Computed values

Formula, Symmetry, Functional, Remark, Result
YAgS2, P3m1, r2SCAN meta-GGA, -, electron effective mass 0.98 m_e
U₃Co₇B₂, P6₃/mmc, r2SCAN meta-GGA, -, theoretical band gap with spin-orbit coupling 0.00 eV
Hg₃BeSe₄, P4̄3m, r2SCAN+rVV10, -, magnetic moment 0.00 μB/atom
silicon monosulfide, Cmc2₁, r2SCAN+rVV10 and r2SCAN, signs depend on the cell's orientation, piezoelectric strain coefficient (d15) -1.6 pC/N; piezoelectric strain coefficient (d24) 1.1 pC/N; piezoelectric strain coefficient (d31) 0.4 pC/N; piezoelectric strain coefficient (d32) -3.5 pC/N; piezoelectric strain coefficient (d33) -3.5 pC/N